## BaTiN2 (space group I-42d)
r²SCAN results
cell volume V (Z = 4): 272.8 Å³

## ZrMo2GaC2 (space group P6_3/mmc)
r²SCAN results
unit cell volume: 156.4 Å³
number of atoms in the cell: 12

## WMoSe2Te2 (space group P3m1)
rev-vdW-DF2 results
unit-cell volume: 137.2 Å³
number of formula units Z: 1

## Zr2MoPd (space group Fm-3m)
DFT-LDA results
cell volume (Z = 4): 279.4 Å³

## N-Nb2O5 (space group C2/m)
GGA-PBEsol results
conventional cell volume: 1573 Å³
number of atoms in the cell: 112
volume per atom: 14.05 Å³

## MgV5O12 (space group C2)
HSE results
cell volume (36 atoms): 488.5 Å³
volume per atom: 13.57 Å³

## Y3CoIn3Ge2 (space group P-62m)
r²SCAN results
unit cell volume (Z = 1): 193.7 Å³

## BiAs (space group R3m)
rSCAN results
cell volume V (hexagonal axes): 172.2 Å³
number of atoms in the cell: 6

## Li3Cl2I (space group I4/mmm)
PET-OMAD-S (machine-learned potential) results
unit-cell volume: 239.3 Å³
number of atoms in the cell: 12

## Ac4SiP2Se (space group P4/mmm)
r2SCAN+rVV10 results
cell volume (8 atoms): 254.6 Å³
volume per atom: 31.82 Å³

## Ca3Ag2Ga (space group P4/mmm)
MACE-MPA-0 (machine-learned potential) results
unit-cell volume (Z = 1): 152.8 Å³

## SrMg2N2 (space group P-3m1)
OFR2 results
cell volume V (5 atoms): 71.11 Å³

## Pd4Al3 (space group Immm)
r²SCAN results
volume of the unit cell: 204.4 Å³
number of formula units Z: 2

## Mg4I3Br5 (space group Cm)
PET-OMAD-S+D3(BJ) (machine-learned potential) results
cell volume (24 atoms): 657.0 Å³

## BaLu2O4 (space group Fd-3m)
r2SCAN+D3(BJ)-ATM results
conventional cell volume: 931.6 Å³
number of atoms in the cell: 56
volume per atom: 16.64 Å³

## Pb2ZrTiO6 (PZT 50/50) (space group R3m)
GGA-PBE results
conventional cell volume (hexagonal axes): 416.0 Å³
number of atoms in the cell: 30

## SiTa (space group I-4m2)
DFT-LDA results
conventional cell volume: 64.39 Å³
number of atoms in the cell: 4

## MgNiAs (space group F-43m)
r²SCAN results
unit-cell volume (12 atoms): 188.3 Å³

## K2Sn3Te5 (space group C2/m)
r²SCAN results
unit cell volume: 756.1 Å³
number of formula units Z: 2

## Re3Se4Cl (space group P-1)
r2SCAN+rVV10 results
unit cell volume: 356.0 Å³
number of atoms in the cell: 16
volume per atom: 22.25 Å³

## BAs (boron arsenide) (space group P4_2/mnm)
HSE results
cell volume V (8 atoms): 114.7 Å³

## Li3Fe5S8 (space group P1)
r²SCAN results
cell volume V: 313.6 Å³
number of formula units Z: 1
volume per atom: 19.60 Å³

## HfTi3N4 (space group P-6m2)
r²SCAN results
volume of the conventional unit cell: 80.33 Å³
number of atoms in the cell: 8

## Ni5Sb (space group Cmmm)
r²SCAN results
conventional cell volume (Z = 2): 142.7 Å³
volume per atom: 11.89 Å³